First-principles data

Q: What does DFT (r2SCAN) give for vasilite (Pd16S7)?
A: The cell volume V is 725.9 Å³, the number of formula units Z is 2 and the volume per atom is 15.78 Å³.

Task: estimate the SevenNet-l3i5 (machine-learned potential) result for MgCdScGa3O8 (R3m).
Answer: cell volume V (hexagonal axes, Z = 3) 494.4 Å³

Task: estimate the DFT (r2SCAN) result for CuPd3O6 (R3, No. 146).
Answer: cell volume V (hexagonal axes, Z = 3) 325.5 Å³

Q: What does HSE06+D3 give for TaW2TcS8 (Cmcm, No. 63)?
A: The cell volume V (Z = 4) is 812.6 Å³ and the volume per atom is 16.93 Å³.

Task: estimate the DFT (r2SCAN) result for Sc2GeSe (R-3m, No. 166).
Answer: cell volume V (hexagonal axes) 250.8 Å³, number of formula units Z 3 and volume per atom 20.90 Å³

Q: What does DFT (PBEsol) give for In2GaN2As (P3m1, No. 156)?
A: The cell volume V is 105.2 Å³ and the number of formula units Z is 1.

Q: What does DFT (r2SCAN) give for A15 Mo3Ir?
A: The cell volume V (Z = 2) is 122.5 Å³.

Q: What does DFT (r2SCAN) give for CaPd2Si2 (I4/mmm)?
A: The cell volume V is 173.9 Å³, the number of atoms in the cell is 10 and the volume per atom is 17.39 Å³.

Task: estimate the DFT (r2SCAN) result for CaHfAs2 (R-3m, No. 166).
Answer: cell volume V (hexagonal axes, Z = 3) 273.0 Å³

Q: What does DFT (PBE) give for Lu3Pt4 (R-3)?
A: The cell volume V (hexagonal axes, Z = 6) is 830.3 Å³.

Q: What does DFT (r2SCAN) give for MgZn2CdSTe3 (Pm, No. 6)?
A: The cell volume V is 230.7 Å³, the number of formula units Z is 1 and the volume per atom is 28.84 Å³.

Q: What does DFT (r2SCAN) give for cadmium telluride (Pnma, No. 62)?
A: The cell volume V is 279.2 Å³, the number of atoms in the cell is 8 and the volume per atom is 34.90 Å³.

Task: estimate the DFT (PBE) result for LiSr2Si3 (Fmmm).
Answer: cell volume V 1153 Å³ and number of formula units Z 8

Q: What does hybrid DFT (HSE06) give for CoCuAl2 (Cmme)?
A: The cell volume V is 194.2 Å³ and the number of formula units Z is 4.

Q: What does AM05 give for SmBiW2O9 (Pnma, No. 62)?
A: The cell volume V is 735.8 Å³ and the number of formula units Z is 4.

Task: estimate the DFT (PBEsol) result for IrNiP (P4/nmm, No. 129).
Answer: cell volume V (6 atoms) 71.56 Å³

Task: estimate the DFT (r2SCAN) result for Zr6Nb3C2N7 (P-6m2).
Answer: cell volume V 212.0 Å³ and number of atoms in the cell 18

Q: What does DFT (LDA) give for Cd3Zn2Se4Te (Imm2, No. 44)?
A: The cell volume V is 517.3 Å³ and the number of atoms in the cell is 20.

Task: estimate the DFT (PBEsol) result for Ca2ZrSnP2N2 (P2/m).
Answer: cell volume V 141.3 Å³ and number of atoms in the cell 8

Q: What does DFT (r2SCAN) give for Fe3S (P4/nmm)?
A: The cell volume V (8 atoms) is 118.7 Å³.

Task: estimate the DFT (r2SCAN) result for W9O25Cl4 (P-1, No. 2).
Answer: cell volume V (Z = 2) 1671 Å³

Q: What does DFT (r2SCAN) give for Ta2NbWC4 (P-6m2, No. 187)?
A: The cell volume V is 90.06 Å³ and the number of atoms in the cell is 8.

Q: What does PET-OMat-S+D3(BJ) (machine-learned potential) give for LiAg3Cu2P2S8 (C2)?
A: The cell volume V is 602.3 Å³ and the number of atoms in the cell is 32.

Task: estimate the DFT (PBE) result for cesium hexafluoroscandate (Fm-3m, No. 225).
Answer: cell volume V 934.8 Å³ and number of atoms in the cell 40